First-principles data

Rb2LiVO4 (space group Cmc21)
functional: r²SCAN
elastic stiffness constant C11: 84.7 GPa
elastic stiffness constant C12: 20.6 GPa
elastic stiffness constant C13: 17.9 GPa
elastic stiffness constant C22: 53.6 GPa
elastic stiffness constant C23: 27.6 GPa
elastic stiffness constant C33: 75.1 GPa

TiNb2 (space group C2/m)
functional: r²SCAN
remark: elastically unstable
elastic stiffness constant C11: 187 GPa
elastic stiffness constant C12: 123 GPa
elastic stiffness constant C13: 139 GPa
elastic stiffness constant C22: 205 GPa
elastic stiffness constant C23: 119 GPa
elastic stiffness constant C33: 185 GPa

ScIn₂AlO₆ (space group R3, no. 146)
functional: r²SCAN
elastic stiffness constant C15: 12.6 GPa

Mg₄Ir₇Si₆ (space group Im3̄m, no. 229)
functional: r²SCAN
elastic stiffness constant C11: 332 GPa
elastic stiffness constant C12: 117 GPa
elastic stiffness constant C44: 81.7 GPa